[PBEsol] Pt3Ni5 (space group R3m): unit cell volume (hexagonal axes, Z = 3) = 300.0 Å³
[PBEsol] Mg4CdS5 (space group No. 160): unit cell volume (hexagonal axes) = 689.5 Å³, number of formula units Z = 3, volume per atom = 22.98 Å³